DFT results

PET-MAD-S 1.6 (machine-learned potential) predicts that rhombohedral TlScF6 in R-3 has a unit cell volume (hexagonal axes, 24 atoms) of 366.8 Å³.
DFT-PBEsol predicts that monoclinic Eu2ZnCu3Ga4 in Cm has a unit cell volume (40 atoms) of 706.2 Å³ and a volume per atom of 17.66 Å³.